Simulation summary

Formula  Method  Result
Pnma NiSi (001) grown on P63/mmc InSe (0001)  r²SCAN+rVV10  shortest interfacial contact distance 2.49 angstrom; interface dipole (ID) 0.01 eV
Fm-3m Cu (110) grown on F-43m InP (110)  r²SCAN+rVV10  shortest interfacial contact distance 2.22 angstrom; interface dipole (ID) -0.16 eV
Pm-3m SrMg(100) on Fm-3m CrN(100)  r²SCAN+rVV10  shortest interfacial contact distance 2.05 angstrom; interface dipole (ID) -0.53 eV
P6/mmm TiB2 (10-11) grown on R-3m Bi2Te2S (0001)  r²SCAN+rVV10  shortest interfacial contact distance 2.38 angstrom
I41/amd Sn (100) grown on P31c Ge3N4 (10-10)  r²SCAN+rVV10  shortest interfacial contact distance 2.07 angstrom; interface dipole (ID) -0.829 eV
P3221 SiO2 (10-10) grown on R-3 ZnSnF6 (01-12)  r²SCAN+rVV10  shortest interfacial contact distance 1.61 angstrom
P-43m Cu3TaSe4 (100) grown on Fd-3m Si (110), fit 4  r²SCAN+rVV10  shortest interfacial contact distance 2.35 angstrom
C2/m Ni3Sn4 (100) grown on Pnnm InS (100)  r²SCAN+rVV10  shortest interfacial contact distance 2.20 angstrom; interface dipole (ID) -1.28 eV
P63/mmc Dy (0001) grown on Pnma SnS (100)  r²SCAN+rVV10  shortest interfacial contact distance 2.57 angstrom; interface dipole (ID) -0.59 eV
P42/mnm MoO2 (100) grown on P4/ncc Sr3SiO5 (110)  r²SCAN+rVV10  shortest interfacial contact distance 1.72 angstrom; interface dipole (ID) 3.85 eV
P63/mmc Ti2GaC(10-10) on R3m GeTe(11-20)  r²SCAN+rVV10  shortest interfacial contact distance 2.01 angstrom; interface dipole (ID) -0.57 eV
Pm-3m HoMg (110) grown on R-3c LaAlO3 (11-20)  r²SCAN+rVV10  shortest interfacial contact distance 2.11 angstrom; interface dipole (ID) 0.94 eV
Ia-3d Y3Al5O12(110) on F-43m InAs(110)  r²SCAN+rVV10  shortest interfacial contact distance 2.13 angstrom
I41md NbP(001) on P-421m BaTe3(100)  r²SCAN+rVV10  shortest interfacial contact distance 2.74 angstrom
Fd-3m ZrW2(110) on F-43m GaP(110)  r²SCAN+rVV10  shortest interfacial contact distance 2.37 angstrom; interface dipole (ID) -0.99 eV
Im-3m W (110) grown on P21/c Ca3WO6 (010)  r²SCAN+rVV10  shortest interfacial contact distance 2.07 angstrom; interface dipole (ID) 1.69 eV
Pm-3m Fe4N (100) grown on Pnma Ba3GeO (010)  r²SCAN+rVV10  shortest interfacial contact distance 1.91 angstrom; interface dipole (ID) 1.93 eV
Pm-3n V3Sn(111) on Fm-3m Cs2ZrCl6(111)  r²SCAN+rVV10  shortest interfacial contact distance 2.38 angstrom; interface dipole (ID) 0.560 eV
Fm-3m Al (111) grown on C2/m AlNbO4 (20-1), fit 4  r²SCAN+rVV10  shortest interfacial contact distance 1.88 angstrom; interface dipole (ID) 0.379 eV
P4/mmm FePt(001) on Pm-3m KMgF3(100)  r²SCAN+rVV10  shortest interfacial contact distance 2.35 angstrom; interface dipole (ID) 1.91 eV
P6/mmm TaB2 (0001) grown on P63mc AlN (0001)A  r²SCAN+rVV10  shortest interfacial contact distance 2.07 angstrom; interface dipole (ID) -0.00778 eV
Im-3m Fe (100) grown on Fm-3m NiO (100)  r²SCAN+rVV10  shortest interfacial contact distance 1.97 angstrom; interface dipole (ID) 0.24 eV
I4/mmm MoSi2 (001) grown on P-1 HfZrO4 (001) [baddeleyite (001)]  r²SCAN+rVV10  shortest interfacial contact distance 1.71 angstrom; interface dipole (ID) 0.746 eV
Fd-3m Si(110) on P3221 SiO2(10-10)  r²SCAN+rVV10  shortest interfacial contact distance 1.63 angstrom
P6422 TaSi2 (0001) grown on R-3m BaTiF6 (11-20)  r²SCAN+rVV10  shortest interfacial contact distance 2.10 angstrom; interface dipole (ID) -0.27 eV
P4/nmm ZrS (001) grown on C2/c SrGa4O7 (110)  r²SCAN+rVV10  shortest interfacial contact distance 1.99 angstrom; interface dipole (ID) 0.13 eV
I-42d SiO2 (100) grown on Pnma Sr3GeO (100)  r²SCAN+rVV10  shortest interfacial contact distance 2.35 angstrom
I41md TaAs (001) grown on Cmcm Zr3AlN (010)  r²SCAN+rVV10  shortest interfacial contact distance 2.85 angstrom; work function difference (TaAs minus Zr3AlN) 0.40 eV
I-42d SiO2(100) on Fm-3m MnS(100)  r²SCAN+rVV10  shortest interfacial contact distance 1.90 angstrom
I4/mmm NbPd3 (101) grown on I41/amd HfSiO4 (101)  r²SCAN+rVV10  shortest interfacial contact distance 2.09 angstrom; interface dipole (ID) 1.51 eV